Calculated properties

* amorphous As25Se70S5: r²SCAN+rVV10 (remark: a learned potential made the glass; this method failed its lab check; its conductivities tend to be low) κAF at 100 K 0.127 W/(m K), κAF at 150 K 0.134 W/(m K), κAF at 200 K 0.137 W/(m K), κAF at 250 K 0.138 W/(m K), κAF at 400 K 0.140 W/(m K), κAF at 500 K 0.140 W/(m K)
* MgCdHg₄S₆ (space group #8), uniaxial strain ε = +0.8% along [100]: HSE06 longest S–neighbour distance in the first coordination sphere 2.578 Å, average Poisson strain -0.281 %
* MgTi₂O₅(110)/ScTaO₄(010) interface: r²SCAN+rVV10 ideal work of separation 1.41 J/m^2, d_min (film–substrate) 2.01 Å, interface dipole (ID) 0.04 eV
* Sc4Sb3Se (space group Cmmm), Nb substituting for Sb (site 1 of 2), 1 in 12: HSE06 N(E) within ~0.4 eV of EF 0.275 states/eV per atom
* Ca₂LaAlN (space group #123): r2SCAN (remark: metallic, and in good metals electrons carry most of the heat) B/G ratio 1.56, longitudinal wave velocity 5.57 km/s, vt 3.27 km/s, average acoustic velocity 3.63 km/s, TD 372 K, minimal lattice thermal conductivity (k_min) 0.80 W/(m K)
* Li₄InAsO₆ (space group #5), missing In atom (v_In): HSE06 (remark: further charges may be stable) (2+/1+) charge transition level above the VBM 1.20 eV, (2+/1+) charge transition level below the CBM 3.69 eV, (1+/0) charge transition level above the VBM 1.46 eV, (1+/0) charge transition level below the CBM 3.44 eV, (0/3-) charge transition level above the VBM 1.81 eV, (0/3-) charge transition level below the CBM 3.08 eV
* YOsB₄ (space group #55): r2SCAN volume 10.2 Å³/atom
* Zr3S2Se2Te2 (space group P-3m1), -2% biaxial strain in the (0001) plane: BEEF-vdW N(E) within ~0.2 eV of EF 0.262 states/eV per atom, strain energy Es 8.329 meV/atom, average in-plane normal stress (+ tensile, − compressive) -2.364 GPa
* YZnInS3 (space group Cmcm): r2SCAN mh* along c 0.53 m₀, hole mass along the a-axis 0.81 m₀, hole effective mass along b 0.89 m₀
* Mg₆Au₅Sn (space group #71): r2SCAN shear modulus 28.0 GPa, Young modulus 75.5 GPa, Poisson's ratio 0.35, ρ 9.44 g/cc, bulk modulus 82.8 GPa, universal elastic anisotropy (AU) 2.9
* Mg₂SnGeP₄ (space group #82): r2SCAN cV(298 K) 0.481 J/g·K
* Na₂PbCoO₄ (space group #82): r²SCAN+U electron effective mass m* 0.29 m₀